DFT results

r²SCAN gives tetragonal W<sub>4</sub>Mo<sub>3</sub>Cr (P4/mmm) a cell volume per atom of 15.3 Å3/atom. r2SCAN+rVV10 predicts that rhombohedral Na<sub>4</sub>Sc<sub>3</sub>AlTe<sub>8</sub> (R-3m) has a cell volume per atom of 28.1 Å3/atom.